Simulation summary

MgCd2Hg2Te5 (Imm2)
functional: DFT (r2SCAN)
conventional cell volume: 701.6 Å³
number of atoms in the cell: 20

Ru4SiGe (Pmn21)
functional: PET-OMat-S (machine-learned potential)
unit cell volume (12 atoms): 163.6 Å³
volume per atom: 13.64 Å³

Ta-Nb compound Ta6Nb5 (C2/m)
functional: r2SCAN+rVV10
conventional cell volume (22 atoms): 393.6 Å³

Pb2SnTiO6 (lead tin titanium oxide) (Pmm2)
functional: LAK
cell volume (Z = 1): 136.5 Å³
volume per atom: 13.65 Å³

LaZn4 (I4/mmm)
functional: hybrid DFT (HSE06)
unit cell volume: 195.2 Å³
number of formula units Z: 2

Ba2NaAgCu2O4 (P-1)
functional: DFT (r2SCAN)
volume of the unit cell: 180.2 Å³
number of atoms in the cell: 10

Zr-Ti-Mn compound ZrTiMn2 (Fm-3m)
functional: DFT (r2SCAN)
volume of the unit cell: 269.0 Å³
number of atoms in the cell: 16

clinopyroxene LiCrGe2O6 (P21/c)
functional: HSE06+D3
conventional cell volume: 423.2 Å³
number of atoms in the cell: 40